According to r²SCAN, intermetallic Pu$_3$Ga$_4$Al$_5$ (space group P4/mmm, #123) has a cell volume (12 atoms) of 231.6 Å³. According to PBE+D3, KVO$_3$ (potassium vanadium oxide) (space group Pbcm, #57) has a cell volume (Z = 4) of 316.0 Å³ and a volume per atom of 15.80 Å³. At the GGA-PBEsol level, Co$_3$NiSi$_8$ (cobalt nickel silicide) (space group I4/mmm, #139) shows a cell volume (Z = 2) of 303.6 Å³ and a volume per atom of 12.65 Å³. At the r²SCAN level, intermetallic MgAg$_3$Zn$_8$ (space group P3m1, #156) shows a cell volume of 182.6 Å³ and a number of formula units Z of 1. According to r2SCAN+U, ordered Hf$_{0.25}$Ti$_{0.75}$O$_2$ (space group P2/c, #13) has a cell volume of 258.0 Å³, a number of atoms in the cell of 24 and a volume per atom of 10.75 Å³. According to r2SCAN+rVV10, C$_{12}$H$_{17}$NS (space group P2$_1$, #4) has a cell volume (62 atoms) of 537.5 Å³. According to PW91, NbC (niobium carbide) (space group P6$_3$/mmc, #194) has a cell volume (4 atoms) of 52.59 Å³ and a volume per atom of 13.15 Å³. According to r²SCAN, KV4C3O2 (space group R-3m) has a cell volume (hexagonal axes, Z = 3) of 301.2 Å³. At the HSE level, PdZnSb2 (space group P-3m1) shows a cell volume (Z = 1) of 86.29 Å³. According to PET-OMat-S (machine-learned potential), GaAl$_2$B$_2$N$_5$ (space group Imm2, #44) has a cell volume of 176.0 Å³ and a number of formula units Z of 2. According to r²SCAN, KHF$_2$ (space group Pnnm, #58) has a cell volume (8 atoms) of 128.6 Å³. According to GGA-PBEsol, ZrSi$_5$Ge$_6$ (space group P3m1, #156) has a cell volume of 267.4 Å³, a number of formula units Z of 1 and a volume per atom of 22.28 Å³.